Simulation summary

wadeite-type K2TiSi3O9 by PBEsol, on the structure from HSE06, of the electrons alone, at long wavelengths -> refractive index in PBEsol 1.784, birefringence in PBEsol 0.101